- Ba2TaNbO6 (Fm-3m): r2SCAN meta-GGA size of the spin moment per niobium atom with spin-orbit interaction included 0.27 μB
- SiSe2 (I-42d), Al on Si's site, in the growth that favours it most: r2SCAN+rVV10 with HSE06 band edges (remark: further charges may be stable) defect formation energy at the valence band maximum (q = 0) 0.92 eV, defect formation energy at the valence band maximum (q = -1) 1.49 eV
- orthorhombic CaPb₃S₄ (Cmmm): HSE06 hybrid DFT calculated bandgap energy 1.0 eV
- monoclinic Ca₂RuAsO₆ (C2/m): r2SCAN meta-GGA volume per atom 11 Å3/atom
- orthorhombic Ba₂InAlSe₅ (Cmc2₁): r2SCAN+rVV10 shear modulus G 17.2 GPa, modulus of elasticity in tension 45.5 GPa, Poisson's ratio ν 0.32, ρ 5.26 g/cm3, bulk modulus (K) 39.9 GPa, universal anisotropy index (5G_V/GR + KV/KR − 6) 2.3
- triclinic SrSc₂(SeO₃)₄ (P-1): r2SCAN meta-GGA K/μ 2.04, longitudinal sound velocity 4.40 km/s, transverse sound velocity 2.39 km/s, average sound velocity 2.67 km/s, ΘD 321 K, κL,min 0.83 W/m-K
- NaBa3TaO6 (R-3c): r2SCAN meta-GGA ΔE_hull 0.0 meV per atom, cohesive energy (E_coh) 5.91 eV per atom, ρ 6.47 g/cm3, formation energy E_f calculated with spin–orbit coupling (SOC) -2.985 eV per atom
- cubic sodium tetrathioantimonate: HSE06 hybrid DFT high-frequency dielectric constant 4.25, index of refraction 2.06, birefringence Δn 0.000, normal-incidence reflectance below the band gap 0.120, electronic polarizability 22.9 Å³ per formula unit
- CaMg5Bi4 (P-3m1): r2SCAN meta-GGA bulk modulus 40 GPa
- B4 zinc monoxide: r2SCAN + spin-orbit coupling (remark: The undoped crystal's own electrons and holes change the coefficient by 10 μV/K or more up to 10¹⁸ per cm³ at 900 K, and the second set's often at heavier doping and lower temperature too. Those values hang on the gap, and on giving electrons and holes the same relaxation time. r2SCAN usually makes a gap too narrow. HSE06 gives these bands a gap of 2.52 eV) intrinsic Seebeck coefficient at 900 K -544 μV K⁻¹
- monoclinic MgSn(SO₄)₂ (C2/m), hole-type charge carriers: r2SCAN + spin-orbit coupling Seebeck coefficient at 900 K and a carrier concentration of 1e+18 cm⁻³ 775 μV K⁻¹, Seebeck coefficient at 900 K and a carrier concentration of 1e+19 cm⁻³ 577 μV K⁻¹, Seebeck coefficient at 900 K and a carrier concentration of 1e+20 cm⁻³ 378 μV K⁻¹, Seebeck coefficient at 900 K and a carrier concentration of 1e+21 cm⁻³ 182 μV K⁻¹
- tetragonal Ag₂CuPSe₄(110) surface (I-4), terminated by Se over AgP, from the bulk band edges: r2SCAN meta-GGA conduction band minimum below the vacuum level 5.2 eV
- orthorhombic samarium trifluoride (Pnma), at T = 300 K: r2SCAN meta-GGA phononic part of the thermal conductivity for heat flow along the crystallographic a axis 4.9 W/m-K, κ_lat (b axis) 4.9 W/m-K, lattice part of the thermal conductivity along c 3.8 W/m-K
- orthorhombic MgFeScO₄ (Imma), at T = 300 K: r2SCAN+U frequency at which the normalised accumulated lattice thermal conductivity reaches 50% 88 cm^-1, frequency at which the normalised accumulated lattice thermal conductivity reaches 90% 221 cm^-1
- tetragonal La₆InSb (P4/mmm): r2SCAN meta-GGA free-carrier plasma frequency 3.35 eV, rms Fermi velocity ⟨v_F²⟩^(1/2) 3.44 ×10⁵ m/s, product of resistivity and mean free path 16.3 ×10⁻¹⁶ Ω m², minimum unscreened plasma frequency 3.14 eV, ωp,max 3.45 eV, resistivity × MFP along the best axis 15.4 ×10⁻¹⁶ Ω m²
- hexagonal ScRuGe (P-62m): r2SCAN meta-GGA E_form -0.9 eV per atom